crystal; space group; functional; result
Ce6Si4S17; P-1; RPBE; "volume of the conventional unit cell (Z = 2) 1358 Å³; volume per atom 25.14 Å³"
orthorhombic ordered WGe0.5Si1.5; Cmmm; SevenNet-0 (machine-learned potential); "volume of the conventional unit cell 338.7 Å³; number of atoms in the cell 24"
tetragonal V2Hf3C2; I4/mmm; r²SCAN; "volume of the conventional unit cell 208.5 Å³; number of formula units Z 2"
hexagonal Sn3CuZr5; P63/mcm; r2SCAN+rVV10; "volume of the conventional unit cell 376.7 Å³; number of formula units Z 2"
ScNi6Bi; P4/mmm; PBEsol; volume of the conventional unit cell (Z = 1) 102.2 Å³
tetragonal InSr2O3Cl; P-421m; r2SCAN+rVV10; "volume of the conventional unit cell 483.6 Å³; number of atoms in the cell 28"
alpha-cristobalite SiO2; P41212; HSE06; "volume of the conventional unit cell 182.8 Å³; number of atoms in the cell 12"
monoclinic PbSnSeTe; Cm; SevenNet-l3i5 (machine-learned potential); "volume of the conventional unit cell 503.5 Å³; number of formula units Z 4"
trigonal GaCdON; P-3m1; r²SCAN; volume of the conventional unit cell (8 atoms) 107.6 Å³
rhombohedral Ge3AsO4F3; R3; rev-vdW-DF2; "volume of the conventional unit cell (hexagonal axes) 552.1 Å³; number of formula units Z 3"
monoclinic AlInPSb; Cm; LDA; "volume of the conventional unit cell 425.6 Å³; number of atoms in the cell 16; volume per atom 26.60 Å³"
HgCdSTe; R3m; r²SCAN; volume of the conventional unit cell (hexagonal axes, 24 atoms) 728.8 Å³
cubic Nb2WTa; F-43m; r²SCAN; "volume of the conventional unit cell 277.6 Å³; number of formula units Z 4"
cubic Ga7Pd3; Im-3m; r²SCAN; "volume of the conventional unit cell 676.8 Å³; number of atoms in the cell 40"
tetragonal Ir2CaSi2; I4/mmm; r²SCAN; volume of the conventional unit cell (Z = 2) 166.7 Å³
L10 NiPd; -; PBEsol; volume of the conventional unit cell (Z = 1) 25.20 Å³
SnBiSbTe4; R3m; rev-vdW-DF2; "volume of the conventional unit cell (hexagonal axes) 700.0 Å³; number of formula units Z 3"
hexagonal Ga2Ni7Ge2; P-6m2; PBE; "volume of the conventional unit cell 137.2 Å³; number of atoms in the cell 11; volume per atom 12.47 Å³"
orthorhombic Au2RhTa; Pmma; r²SCAN; "volume of the conventional unit cell 134.2 Å³; number of atoms in the cell 8"
tetragonal ZnNi2Hf3; P4/mmm; r²SCAN; volume of the conventional unit cell (6 atoms) 98.52 Å³
triclinic Ba3SrC8O16; P1; r²SCAN; "volume of the conventional unit cell 411.0 Å³; number of formula units Z 1"
TiNiSi; P-62m; r²SCAN; "volume of the conventional unit cell 117.1 Å³; number of atoms in the cell 9"
monoclinic Hf5GaLa3Se3S10; C2/m; r²SCAN; volume of the conventional unit cell (Z = 4) 2060 Å³
orthorhombic Rh2MgBa2; Immm; r²SCAN; "volume of the conventional unit cell 259.0 Å³; number of atoms in the cell 10"